DFT results

According to LDA, ZrVS2Se2 in P-6m2 (remark: another spin order may be lower) has a net moment of 0.68 μB per formula unit.
At the r2SCAN level, B2 ZnRh shows a net moment of 0.00 μB per formula unit.